Computed values

Crystal	Method	Remark	Result
2D heterostructure BiOBr/CdI2	r2SCAN+rVV10 with HSE06 band edges	this method failed a lab check: barrier for holes	VBO (CdI2 relative to BiOBr) 1.27 eV
2D heterostructure MoS2/WS2	r2SCAN+rVV10 with HSE06 band edges	this method failed a lab check: barrier for holes	VBO (WS2 relative to MoS2) 0.386 eV
2D heterostructure MgCl2/WTeS	r2SCAN+rVV10 with HSE06 band edges	this method failed a lab check: barrier for holes	VBO (WTeS relative to MgCl2) 3.17 eV
2D heterostructure SnSe2/Sb2Te2Se	r2SCAN+rVV10 with HSE06 band edges	unreliable, as it has next to no gap; this method failed a lab check: barrier for holes	VBO (Sb2Te2Se relative to SnSe2) 1.149 eV
2D heterostructure PbBi2Te4/In2Se3-up	r2SCAN+rVV10 with HSE06 band edges	this method failed a lab check: barrier for holes	VBO (In2Se3-up relative to PbBi2Te4) -1.18 eV
2D heterostructure GeI2/W0.25Mo0.75Se2	r2SCAN+rVV10 with HSE06 band edges	this method failed a lab check: barrier for holes	VBO (W0.25Mo0.75Se2 relative to GeI2) 0.724 eV
2D heterostructure WSeS/MoTeS	r2SCAN+rVV10 with HSE06 band edges	this method failed a lab check: barrier for holes	VBO (MoTeS relative to WSeS) -0.312 eV
2D heterostructure CH/ZrSe2	r2SCAN+rVV10 with HSE06 band edges	unreliable, as it has next to no gap; this method failed a lab check: barrier for holes	VBO (ZrSe2 relative to CH) -0.275 eV
2D heterostructure SnS/PtTeSe	r2SCAN+rVV10 with HSE06 band edges	this method failed a lab check: barrier for holes	VBO (PtTeSe relative to SnS) -0.122 eV
2D heterostructure GeBi2Te4/PtS2	r2SCAN+rVV10 with HSE06 band edges	this method failed a lab check: barrier for holes	VBO (PtS2 relative to GeBi2Te4) -1.402 eV
PtTe2 on MoSe2	r2SCAN+rVV10 with HSE06 band edges	this method failed a lab check: barrier for holes	VBO (MoSe2 relative to PtTe2) -0.990 eV
2D heterostructure PbBi2Te4/ZrNCl	r2SCAN+rVV10 with HSE06 band edges	this method failed a lab check: barrier for holes	VBO (ZrNCl relative to PbBi2Te4) -1.85 eV